DFT results

Formula	Space group	Functional	Imaginary dielectric function ε2 (interband only) at 3 eV	Imaginary dielectric function ε2 (interband only) at 5 eV
EuCu6P2	P4/mmm	r²SCAN	8.4	6.6
SrCu2P2	I4/mmm	r²SCAN	14	8.9